Computed values

crystal  space group  system  functional  remark  top zone-centre optical mode [cm^-1]
Cs6K3GaSb4  P63/mmc  -  r²SCAN+rVV10  without LO-TO splitting  196
cubic GaNaFr$_{2}$F$_{6}$  No. 225  with the lattice vectors of Fr$_{2}$NaInF$_{6}$  LDA+SOC  without LO-TO splitting  477
triclinic Cr$_{2}$MgF$_{12}$  No. 2  -  r²SCAN+U+rVV10  without LO-TO splitting  778
LiHfIrGe  F-43m  +1.5% shear strain between [001] and [110]  DFT (PBEsol)  without LO-TO splitting  408
monoclinic NiYF$_{5}$  No. 15  -  PET-OMat-S (machine-learned potential)  not the ground state; without LO-TO splitting  543
tetragonal ZnNiPtTi  No. 119  uniaxial strain ∥ [100]: -1.5%  r2SCAN meta-GGA  without LO-TO splitting  281
cubic Zn$_{12}$Mn  No. 204  -  PET-OMat-S (machine-learned potential)  without LO-TO splitting  223
ilmenite-type SnCaO$_{3}$  -  -  DFT (PBEsol)  without LO-TO splitting  601
tetragonal Sn$_{2}$W  No. 140  -  DFT (PBEsol)  without LO-TO splitting  197
monoclinic TiIn$_{2}$F$_{6}$  No. 12  -  optB88-vdW  doubtful: it relaxed to a cell whose proportions differ from the given one's by over 8%; without LO-TO splitting  569
tetragonal InBSb$_{2}$  No. 115  uniaxial strain ∥ [100]: +1%  DFT (PBEsol)  without LO-TO splitting  491
cubic TiP$_{2}$O$_{7}$  No. 205  -  r2SCAN meta-GGA  without LO-TO splitting  1295